Computed values

Compound & Symmetry & System & Method & Remark & Result \\
\hline
spinel ZnRh$_2$O$_4$ & - & O self-interstitial ($\mathrm{O_{i}}$) & HSE & further charges may be stable & ε(2−/0) − E$_v$ 2.67 eV; E$_c$ − ε(2−/0) 0.23 eV \\
IrP2 & P21/c & S on P's site, site 4e at 0.34 0.62 0.13 & r2SCAN with HSE06 band edges & further charges may be stable & ε(0/1+) − E$_v$ 1.14 eV; E$_c$ − ε(0/1+) 0.03 eV \\
Cs$_2$Ni$_3$S$_4$ & No. 194 & S self-interstitial ($\mathrm{S_{i}}$) & DD-RSH-CAM & further charges may be stable & ε(1−/0) − E$_v$ 0.70 eV; E$_c$ − ε(1−/0) 3.58 eV \\
C-type Y$_2$O$_3$ & - & Ge dopant on an Y site neighboring an Y monovacancy ($\mathrm{Ge_{Y}}$–$\mathrm{V_{Y}}$) & HSE & Ge_Y–v_Y(+2) can rearrange into a lower defect; the host may rearrange around Ge_Y–v_Y(+2); a lower state of Ge_Y–v_Y(+2) may be missing; the host may rearrange around Ge_Y–v_Y(+1) & ε(1+/2+) − E$_v$ 0.67 eV; E$_c$ − ε(1+/2+) 4.98 eV \\
WOBr$_4$ & No. 79 & Tb dopant on a W site ($\mathrm{Tb_{W}}$) & r2SCAN+rVV10 with HSE06 band edges & further charges may be stable; 4f levels left out & ε(1−/0) − E$_v$ 0.22 eV; E$_c$ − ε(1−/0) 1.58 eV; ε(2−/1−) − E$_v$ 1.43 eV; E$_c$ − ε(2−/1−) 0.37 eV; ε(3−/2−) − E$_v$ 1.75 eV; E$_c$ − ε(3−/2−) 0.05 eV \\
BaAlNbO$_5$ & No. 15 & W dopant on a Nb site ($\mathrm{W_{Nb}}$) & HSE & - & ε(0/1+) − E$_v$ 3.53 eV; E$_c$ − ε(0/1+) 0.95 eV; ε(1−/0) − E$_v$ 3.98 eV; E$_c$ − ε(1−/0) 0.50 eV \\
HfZrO4 & P-4m2 & interstitial H & HSE & - & ε(1−/1+) − E$_v$ 4.07 eV; E$_c$ − ε(1−/1+) 1.89 eV \\
SrTiO$_3$ & No. 99 & N dopant on an O site ($\mathrm{N_{O}}$), Wyck. 1b, frac. coords. 0.5 0.5 0.02 & HSE & By its imaginary polar vibration the perfect crystal would distort at 0 K, and these numbers are for the undistorted form & ε(2+/3+) − E$_v$ 0.99 eV; E$_c$ − ε(2+/3+) 2.37 eV; ε(1−/2+) − E$_v$ 1.51 eV; E$_c$ − ε(1−/2+) 1.85 eV \\
KTP-type KSnO(PO$_4$) & - & N dopant on an O site ($\mathrm{N_{O}}$), site 4a: 0.01 0.49 0.42 & r2SCAN with HSE06 band edges & - & ε(1+/2+) − E$_v$ 1.07 eV; E$_c$ − ε(1+/2+) 4.11 eV; ε(0/1+) − E$_v$ 1.40 eV; E$_c$ − ε(0/1+) 3.79 eV; ε(1−/0) − E$_v$ 2.64 eV; E$_c$ − ε(1−/0) 2.55 eV \\
NaLi$_3$SiO$_4$ & No. 88 & N dopant on an O site ($\mathrm{N_{O}}$), 16f (0.05, 0.42, 0.7) & DD-RSH-CAM & - & ε(0/1+) − E$_v$ 3.58 eV; E$_c$ − ε(0/1+) 5.65 eV; ε(1−/0) − E$_v$ 5.27 eV; E$_c$ − ε(1−/0) 3.96 eV \\
CaGeO$_3$ wollastonite & No. 2 & Ge self-interstitial ($\mathrm{Ge_{i}}$) & HSE & further charges may be stable & ε(2+/4+) − E$_v$ 1.53 eV; E$_c$ − ε(2+/4+) 3.96 eV; ε(0/2+) − E$_v$ 3.95 eV; E$_c$ − ε(0/2+) 1.54 eV \\
tetragonal LaOF & P4/nmm & Hf on La's site & r2SCAN with HSE06 band edges & - & ε(0/1+) − E$_v$ 4.74 eV; E$_c$ − ε(0/1+) 1.62 eV; ε(1−/0) − E$_v$ 4.87 eV; E$_c$ − ε(1−/0) 1.50 eV \\
alpha-Bi$_2$Ti$_4$O$_{11}$ & - & Ti self-interstitial ($\mathrm{Ti_{i}}$) & DD-RSH-CAM & - & ε(3+/4+) − E$_v$ 3.74 eV; E$_c$ − ε(3+/4+) 0.71 eV \\
schafarzikite-type ZnSb$_2$O$_4$ & - & Te dopant on a Sb site ($\mathrm{Te_{Sb}}$) & r2SCAN with HSE06 band edges & further charges may be stable & ε(3−/1−) − E$_v$ 3.07 eV; E$_c$ − ε(3−/1−) 0.56 eV \\
monoclinic HfO$_2$ & - & Mg dopant on a Hf site neighboring an O monovacancy ($\mathrm{Mg_{Hf}}$–$\mathrm{V_{O}}$) & r²SCAN & the host may rearrange around Mg_Hf–v_O(+2) & ε(0/2+) − E$_v$ 0.13 eV \\
Hg$_4$BeSe$_5$ & No. 82 & Se monovacancy ($\mathrm{V_{Se}}$), Wyckoff position 2c at (0, 0.5, 0.25) & DD-RSH-CAM & further charges may be stable & ε(1+/2+) − E$_v$ 0.77 eV; E$_c$ − ε(1+/2+) 0.00 eV; ε(0/1+) − E$_v$ 0.77 eV; E$_c$ − ε(0/1+) 0.00 eV \\
InGaO$_3$ II & - & H in an interstitial position ($\mathrm{H_{i}}$) & HSE & - & ε(0/1+) − E$_v$ 3.25 eV; E$_c$ − ε(0/1+) 0.02 eV \\
BaSi6ON8 & Imm2 & K on Ba's site & HSE & further charges may be stable & ε(1−/0) − E$_v$ 0.70 eV; E$_c$ − ε(1−/0) 4.93 eV \\
TiSnO$_3$ & No. 11 & Ti self-interstitial ($\mathrm{Ti_{i}}$) & r2SCAN+rVV10 with HSE06 band edges & further charges may be stable & ε(3+/4+) − E$_v$ 1.23 eV; E$_c$ − ε(3+/4+) 1.85 eV; ε(2+/3+) − E$_v$ 1.68 eV; E$_c$ − ε(2+/3+) 1.40 eV; ε(1+/2+) − E$_v$ 2.68 eV \\
orthorhombic LaYO$_3$ & - & O monovacancy ($\mathrm{V_{O}}$), Wyckoff 8d, x = 0.19, y = 0.57, z = 0.69 & DD-RSH-CAM & further charges may be stable & ε(2−/1−) − E$_v$ 6.44 eV; E$_c$ − ε(2−/1−) 1.19 eV \\
ordered Sc$_{0.125}$Al$_{0.875}$N & No. 8 & Cr dopant on a Sc site ($\mathrm{Cr_{Sc}}$) & r2SCAN with HSE06 band edges & - & ε(2+/3+) − E$_v$ 0.46 eV; E$_c$ − ε(2+/3+) 4.89 eV; ε(1+/2+) − E$_v$ 0.92 eV; E$_c$ − ε(1+/2+) 4.42 eV; ε(0/1+) − E$_v$ 3.19 eV; E$_c$ − ε(0/1+) 2.16 eV \\
MgTa2O6 & P42/mnm & O vacancy, site 8j at 0.3 0.3 0.32 & HSE & further charges may be stable & ε(1+/2+) − E$_v$ 3.82 eV; E$_c$ − ε(1+/2+) 0.58 eV; ε(0/1+) − E$_v$ 3.97 eV; E$_c$ − ε(0/1+) 0.44 eV \\
InAsS4 & I-4 & F on S's site & HSE & further charges may be stable & ε(1−/1+) − E$_v$ 1.50 eV; E$_c$ − ε(1−/1+) 1.43 eV \\
ZnInGaO$_4$ & No. 160 & Fe dopant on a Ga site ($\mathrm{Fe_{Ga}}$) & HSE & - & ε(0/1+) − E$_v$ 0.64 eV; E$_c$ − ε(0/1+) 2.39 eV \\